According to PBE, Ag$_{3}$VS$_{4}$ in P$\bar{4}$3m has a cell volume V of 218.2 Å³ and a number of formula units Z of 1.